Simulation summary

| formula | symmetry | system | method | result |
|---|---|---|---|---|
| InSn$_{2}$Sr$_{2}$ | C2/m, No. 12 | - | r²SCAN | elastic stiffness constant C$_{44}$ 18.0 GPa; elastic stiffness constant C$_{55}$ 23.6 GPa; elastic stiffness constant C$_{66}$ 14.2 GPa; elastic stiffness constant C$_{15}$ -0.6 GPa; elastic stiffness constant C$_{25}$ 2.8 GPa; elastic stiffness constant C$_{35}$ -0.2 GPa |
| BiI$_{6}$Li$_{2}$Rb | R$\bar{3}$, No. 148 | - | r2SCAN+rVV10 | hull distance 29 meV/atom; cohesive energy (E$_{coh}$) 2.61 eV atom⁻¹; crystal density 4.22 g cm⁻³; formation energy with SOC -1.036 eV atom⁻¹ |
| elpasolite F$_{6}$FeK$_{2}$Na | - | - | r2SCAN+U | cell volume per atom 14 A^3/atom |
| SrGeF$_{6}$ (strontium hexafluorogermanate) | R$\bar{3}$, No. 148 | conduction-band electrons | HSE06+SOC | maximum power factor divided by relaxation time at 300 K 3.2 ×10¹⁰ W/(m K² s); maximum power factor divided by relaxation time at 600 K 9.0 ×10¹⁰ W/(m K² s); maximum power factor divided by relaxation time at 900 K 16 ×10¹⁰ W/(m K² s) |